Simulation summary

cubic Si2Sr; PET-OMat-S (machine-learned potential); volume of the unit cell: 282.3 Å³; number of atoms in the cell: 12
ScAg4 (I4/mmm); r2SCAN; volume of the conventional unit cell: 182.0 Å³; number of atoms in the cell: 10
tetragonal CdMgSe2 (P-4m2); r²SCAN+rVV10; unit cell volume: 108.6 Å³; number of formula units Z: 1; volume per atom: 27.14 Å³
La3ScO6 (R3); MACE-MPA-0 (machine-learned potential); unit cell volume (hexagonal axes, 30 atoms): 534.8 Å³
hexagonal GeTi (P63/mmc); LDA; conventional cell volume (Z = 2): 65.83 Å³; volume per atom: 16.46 Å³
Rb2SiH5F (I4mm); PET-MAD-S 1.6 (machine-learned potential); unit cell volume: 276.8 Å³; number of formula units Z: 2
hexagonal N2Ta3Zn2 (P63/mmc); r2SCAN; conventional cell volume: 182.6 Å³; number of formula units Z: 2
AuGaS2 (P-6m2); PBE+D3(BJ) (remark: doubtful); conventional cell volume: 185.2 Å³; number of atoms in the cell: 8
orthorhombic CFe2SiTb (Cmcm); r2SCAN; cell volume V (20 atoms): 272.2 Å³; volume per atom: 13.61 Å³
rhombohedral Co3IrSb4Se3Te (R3); r2SCAN; volume of the conventional unit cell (hexagonal axes): 689.3 Å³; number of atoms in the cell: 36; volume per atom: 19.15 Å³
orthorhombic O5Sc2Zr (Cmcm); r2SCAN; unit cell volume: 432.6 Å³; number of atoms in the cell: 32
tetragonal Ir2V5Zr (P-4m2); r2SCAN; unit-cell volume (Z = 1): 116.2 Å³; volume per atom: 14.52 Å³
orthorhombic CrO2 (Pnma); r²SCAN+U; cell volume V (12 atoms): 124.9 Å³
rutile-type O2Zr (P42/mnm); PBEsol; cell volume V (Z = 2): 75.80 Å³
monoclinic B2CoFe (P21/m); PBE; unit cell volume (Z = 2): 62.79 Å³
N-phase NaNbO3; r2SCAN; unit cell volume (hexagonal axes): 359.1 Å³; number of formula units Z: 6
calcite-type CO3Zn; PBE; conventional cell volume (hexagonal axes): 294.4 Å³; number of atoms in the cell: 30
Rb4SiO4 (C2/c); r2SCAN; unit cell volume: 721.8 Å³; number of formula units Z: 4
cubic CMgY3 (Pm-3m); SCAN+rVV10; unit-cell volume (5 atoms): 123.2 Å³
hexagonal CIr3Ti5 (P63/mcm); r2SCAN; volume of the unit cell (Z = 2): 258.1 Å³
tetragonal IrMn2Rh (P4/mmm); PBE; unit-cell volume: 53.44 Å³; number of atoms in the cell: 4
YbFeGe (C2/m); PBEsol; unit cell volume (Z = 4): 205.8 Å³
rock salt CTh (Fm-3m); HSE06+D3; cell volume V: 148.3 Å³; number of formula units Z: 4
trigonal AlCoCu (P3m1); PET-OMat-S (machine-learned potential); unit cell volume: 37.19 Å³; number of formula units Z: 1; volume per atom: 12.40 Å³